First-principles data

[r2SCAN+D4] BiCdTe in R-3m: magnetic moment = 0.00 μB per formula unit
[r²SCAN] W3Te2Se4 in #12: magnetic moment = 0.00 μB per formula unit